Simulation summary

Q: What does DFT-PBEsol give for orthorhombic VPd5 (space group Cmmm, No. 65) (remark: the magnetic order is undecided)?
A: The total spin moment is 0.62 μB per formula unit.

Q: What does DFT-r2SCAN give for tetragonal NiRh4IrGa2 (space group P4/mmm, No. 123)?
A: The net magnetic moment is 0.00 μB per formula unit.

Task: estimate the r2SCAN+rVV10 result for orthorhombic Ag2BaSnTe4 (space group I222, No. 23).
Answer: total spin moment per formula unit 0.00 μB

Q: What does DFT-PBEsol give for tetragonal Mn3Pt (space group P-4m2, No. 115)?
A: The magnetic moment per formula unit is 0.00 μB.

Q: What does r2SCAN+rVV10 give for trigonal CdZn4Te5 (space group P3m1, No. 156)?
A: The total spin moment is 0.00 μB per formula unit.

Q: What does r2SCAN+rVV10 give for tetragonal KTi2As2H (space group P4/mmm, No. 123) (remark: the magnetic order is undecided)?
A: The total magnetic moment is 0.8 μB per formula unit.

Task: estimate the r2SCAN+rVV10 result for CuAu-ordered Ga2SbAs (space group P-4m2, No. 115).
Answer: magnetic moment 0.00 μB/formula unit

Q: What does DFT-r2SCAN give for orthorhombic Y7Mg2Co2 (space group Imm2, No. 44)?
A: The magnetic moment per formula unit is 0.00 μB.

Task: estimate the r2SCAN+rVV10 result for orthorhombic Mn2GeTaSe6 (space group Pnma, No. 62).
Answer: net magnetic moment 0.00 μB/formula unit

Task: estimate the DFT-PBEsol result for orthorhombic NbAgCo2Ni2 (space group Imm2, No. 44) (remark: another spin order may be lower).
Answer: total magnetic moment per formula unit 1.29 μB

Q: What does vdW-DF-cx give for tetragonal Sb2OSe2 (space group P4/nmm, No. 129)?
A: The total magnetic moment is 0.00 μB per formula unit.

Q: What does DFT-r2SCAN give for MgCoNi14 (space group Amm2)?
A: The net magnetic moment per formula unit is 11.05 μB.

Q: What does DFT-r2SCAN give for Hf2Zr3Ge5 (space group I4/mmm)?
A: The magnetic moment is 0.00 μB/formula unit.

Task: estimate the DFT-r2SCAN result for tetragonal LaAu3Zn5 (space group P4mm, No. 99).
Answer: net magnetic moment per formula unit 0.00 μB

Task: estimate the DFT-PBEsol result for tetragonal CaCo2B2N (space group I4/mmm, No. 139) (remark: other calculations of this phase find no net moment).
Answer: total magnetic moment 0.52 μB per formula unit

Q: What does DFT-HSE06 give for tetragonal CrMnSe2 (space group P4/mmm, No. 123) (remark: another spin order may be lower)?
A: The total magnetic moment per formula unit is 9.00 μB.

Task: estimate the DFT-r2SCAN result for cubic Au2HfAl (space group Fm-3m, No. 225).
Answer: net moment 0.00 μB/formula unit

Task: estimate the DFT-r2SCAN result for Pd3Au3Hg2Cd5 (space group C2/m).
Answer: net magnetic moment per formula unit 0.00 μB

Task: estimate the DFT-r2SCAN result for tetragonal Ni6GaSb (space group P4/mmm, No. 123).
Answer: total spin moment 0.00 μB/formula unit

Task: estimate the LDA (VWN) result for cubic Lu2CoTiO6 (space group Fm-3m, No. 225) (remark: another spin order may be lower).
Answer: total spin moment 0.84 μB/formula unit

Task: estimate the DFT-r2SCAN result for cubic Ca2OsH6 (space group Fm-3m, No. 225).
Answer: magnetic moment 0.00 μB/formula unit

Task: estimate the DFT-PBE result for TiTaO4 (space group P-4m2) (remark: another spin order may be lower).
Answer: magnetic moment per formula unit 0.91 μB

Q: What does r2SCAN0 give for rhombohedral LiFeZr2O6 (space group R3, No. 146) (remark: another spin order may be lower)?
A: The net moment is 5.0 μB/formula unit.

Q: What does DFT-HSE06 give for MnIr3Al2 (space group P-3m1) (remark: other calculations of this phase find no net moment)?
A: The total magnetic moment is 4.41 μB per formula unit.